First-principles data

Crystal	Symmetry	Functional	Average distance between Al and its 6 nearest neighbours [Å]
Al₂Si₂O₇	C2/m	r2SCAN	1.951